Formula  Space group  System  Functional  Remark  Result  lab value
V2Se  C2/m  (201) surface, ending in Se over V and V  r²SCAN  -  outward displacement of the outermost Se atoms relative to the slab centre 0.09 Å  -
MoGeO2  R-3m  (11-20) surface, 5.6 Å film  HSE06  -  theoretical VBM–CBM gap 0.00 eV  -
(VO)2(SeO3)2·5H2O  No. 15  -  r2SCAN+U+rVV10  -  shear modulus μ 17.1 GPa; Young's modulus (Y) 44.5 GPa; Poisson ratio (ν) 0.31; calculated density 2.95 g cm⁻³; bulk modulus (K) 36.5 GPa; universal anisotropy factor AU 0.96  -
RbCaBrCl2  No. 99  -  r2SCAN+rVV10  -  principal EFG component Vzz at the Rb site 0.69 ×10²¹ V/m²; EFG asymmetry parameter η at the Rb site 0.00; abs(CQ) for Rb 2.24 MHz; highest-frequency Rb NQR line 1.12 MHz; principal EFG component Vzz at the Ca site 1.40 ×10²¹ V/m²; EFG asymmetry parameter η at the Ca site 0.00  -
Li3PmSm2Te6  No. 12  -  HSE06  4f levels left out  theoretical smallest direct gap 2.07 eV; theoretical band gap including spin-orbit coupling 1.11 eV; theoretical Eg^dir (with SOC) 1.99 eV  -
Nb3Te2Se2  No. 176  disordered solid solution  r2SCAN+rVV10  -  volume per atom 23.9 A^3/atom  -
CsCl-type indium(II) telluride  -  -  r2SCAN+rVV10  -  bulk elastic modulus 46 GPa  bulk modulus = 90.2 GPa (8-coordinate, high-pressure phase)
Ta2Sn3S6Se4  No. 156  at 0.5 gigapascals  OFR2  -  electronic DOS in a window of about ±0.4 eV centered on the Fermi energy 0.276 states/eV per atom  -
LaPdPtGe2  I-4m2  -  r²SCAN  -  calculated density 9.948 g cm⁻³; ⟨dNN⟩ 2.695 Å; unit-cell parameter a 4.398 Å; unit-cell edge length c 10.11 Å; avg. NN distance at the La site (16 neighbors) 3.355 Å  -
Y8AuSe4S3  No. 166  -  r²SCAN  -  Y 4d projected DOS at the Fermi level (states/eV per Y atom) 0.88; Au 5d projected DOS at the Fermi level (states/eV per Au atom) 0.095; Se 4p projected DOS at the Fermi level (states/eV per Se atom) 0.11; S 3p projected DOS at the Fermi level (states/eV per S atom) 0.061  -
PtNi2Si  I4/mcm  -  r²SCAN  -  ρab (phonon-limited, 300 K) 14.35 micro-ohm cm; c-axis electron-phonon resistivity at room temperature 25.82 micro-ohm cm; dimensionless electron–phonon coupling λel-ph 0.091; mean free path of electrons at room temperature 16.90 nm  -
Ga2Al5As2Sb5  R3m  -1.2% uniaxial strain along [0001]  HSE06  without LO-TO splitting  highest phonon wavenumber at q = 0 (without LO–TO splitting) 370 cm⁻¹  -
Bi2ZnRhO6  No. 146  -  r²SCAN  -  magnetization M 0.10 μ_B/atom  -
Ni2SnRuO6  R3  -  r2SCAN+U+rVV10  -  formation energy per atom -1.38 eV atom⁻¹  -
Ti2Pt9Sn  No. 123  -  r²SCAN  -  formation energy per atom -0.75 eV atom⁻¹  -
MgIn4Ga  No. 12  -  r²SCAN  -  elastic stiffness constant C46 -3.6 GPa  -
Ca2Bi2O2S3  No. 12  -  r²SCAN  -  r²SCAN bandgap excluding SOC 2.02 eV  -
GeNF(010) surface  No. 36  top layer F, then Ge, from the bulk band edges  HSE06  -  surface ionization potential (IP) 9.78 eV  -
Pt3Cd2Ga  No. 166  -  r²SCAN  -  ħω_p 4.30 eV; rms electron group velocity at EF 7.23 ×10⁵ m/s; ρ·λ 20.0 ×10⁻¹⁶ Ω m²; minimum unscreened plasma frequency 3.50 eV; ωp,max 5.56 eV; resistivity–mean free path product along the best axis 12.3 ×10⁻¹⁶ Ω m²  -
Hg2SnS2Br2  P21/c  (100) surface, ending in Br over SnS, from the bulk band edges  r2SCAN+rVV10  -  surface ionization potential (IP) 5.87 eV  -
La4MgIr  No. 216  -  r²SCAN  -  volume per atom 31.2 A^3/atom  -
Ni2Pt5Zn  No. 55  -  r²SCAN  -  density of states at the Fermi level with spin-orbit coupling 0.78 per eV per atom; atomisation energy per atom including spin-orbit effects 4.75 eV atom⁻¹  -
Fr6H5F  No. 12  -  r2SCAN+rVV10  -  volume per atom 31.8 A^3/atom  -
NiAuS2  No. 166  double counting: fixed, bands: pbesol, kelvin: 600  PBEsol+DMFT at 600 K with a fixed double counting  -  proportion of states on the magnetic ions at the poorer edge of the DMFT band gap, defined as 0 if the gap is absent or set by a broad band 0.00 %  -
Cs5Sb2Br12  No. 12  -  r2SCAN+rVV10  -  site-resolved magnetic moment (Sb) 0.07 Bohr magnetons  -
ScHf2Al2  P4/mbm  -  r²SCAN  -  elastic stiffness constant C11 183 GPa; elastic stiffness constant C12 56.5 GPa; elastic stiffness constant C13 81.4 GPa; elastic stiffness constant C33 158 GPa; elastic stiffness constant C44 105 GPa; elastic stiffness constant C66 72.6 GPa  -
InGa4P2As3  No. 44  ε_biax = -1.5% in the (001) plane  HSE06  -  volume per atom 22.5 A^3/atom  -
HoMnTeO6  C2/c  -  r2SCAN+U  -  electron band mass 15.00 m_0  -
TiFe2Al  No. 123  ε_biax = -0.75% in the (100) plane  PBEsol+SOC  -  magnetization M 0.13 μ_B/atom  unstrained TiFe2Al (phase not stated): saturation moment per atom = 0.0275 μB (4.2 K)
Y3Sb5O12  I-43m  -  r²SCAN  -  Bader partial charge averaged over Y sites 2.29 e; Bader partial charge averaged over Sb sites 1.90 e; Bader partial charge averaged over O sites -1.36 e  -
Sc3Sn4  Cmcm  -  r²SCAN  -  unscreened Drude ħω_p 2.88 eV; lowest of the three principal unscreened plasma energies 2.55 eV; lowest bulk plasmon energy 14.27 eV; total solar absorptance of an opaque surface 45 %; visible transmittance T_vis at a film thickness of 10 nm 24 %; hyperbolic bandwidth 0.00 eV  -
Ir0.25Mo0.75O2  No. 136  disordered solid solution  r2SCAN+U  -  site-averaged size of the atomic-sphere spin moment on iridium 0.31 Bohr magnetons; site-averaged size of the atomic-sphere spin moment on molybdenum 1.18 Bohr magnetons; site-averaged size of the atomic-sphere spin moment on oxygen 0.08 Bohr magnetons  -